{"compound": "TiTaMo2", "space_group": "Cmcm, No. 63", "method": "DFT (PBEsol)", "unit-cell volume [Å³]": 253.5, "number of atoms in the cell": 16}
{"compound": "MoSi2-type Zr2Cu", "method": "DFT (r2SCAN)", "unit-cell volume (Z = 2) [Å³]": 115.9}
{"compound": "Sr3GaPO3", "space_group": "P63/mmc, No. 194", "method": "DFT (PBEsol)", "unit-cell volume (16 atoms) [Å³]": 345.3}
{"compound": "Cs6P2Se5S", "space_group": "Cm, No. 8", "method": "SevenNet-0 (machine-learned potential)", "unit-cell volume [Å³]": 1143, "number of atoms in the cell": 28}
{"compound": "CaNH", "space_group": "Pnma", "method": "DFT (r2SCAN)", "unit-cell volume (12 atoms) [Å³]": 135.6}
{"compound": "WMoS2Se2", "space_group": "P3m1, No. 156", "method": "GFN1-xTB (tight binding)", "unit-cell volume [Å³]": 218.6, "number of formula units Z": 2, "volume per atom [Å³]": 18.22}
{"compound": "KBa2PaS5", "space_group": "Immm", "method": "r2SCAN+rVV10", "unit-cell volume [Å³]": 579.4, "number of formula units Z": 2}
{"compound": "germanium disulphide", "space_group": "P3121, No. 152", "method": "r2SCAN+D3(BJ)", "unit-cell volume [Å³]": 203.5, "number of atoms in the cell": 9}
{"compound": "TaNb2V2N5", "space_group": "P3m1, No. 156", "method": "DFT (r2SCAN)", "unit-cell volume (Z = 1) [Å³]": 99.62, "volume per atom [Å³]": 9.962}
{"compound": "Sc2PBi", "space_group": "P63/mmc, No. 194", "method": "hybrid DFT (HSE06)", "unit-cell volume (Z = 2) [Å³]": 180.2}
{"compound": "scheelite-type PbWO4", "space_group": "I41/a", "method": "DFT (PBE)", "unit-cell volume (Z = 4) [Å³]": 376.3}
{"compound": "CoFePt6", "space_group": "I4/mmm, No. 139", "method": "DFT (PBEsol)", "unit-cell volume (16 atoms) [Å³]": 226.7}
{"compound": "Au2In4AgSn3", "space_group": "Amm2, No. 38", "method": "PET-OMAD-S (machine-learned potential)", "unit-cell volume [Å³]": 455.6, "number of atoms in the cell": 20, "volume per atom [Å³]": 22.78}
{"compound": "AgBi12In19O48", "space_group": "P-1, No. 2", "method": "r2SCANh", "unit-cell volume (Z = 1) [Å³]": 1174}
{"compound": "AlBN2", "space_group": "R3m, No. 160", "method": "PET-OMAD-S (machine-learned potential)", "unit-cell volume (hexagonal axes) [Å³]": 98.45, "number of formula units Z": 3}
{"compound": "Ga2S2Te", "space_group": "I41md, No. 109", "method": "mBEEF", "unit-cell volume (Z = 4) [Å³]": 540.2}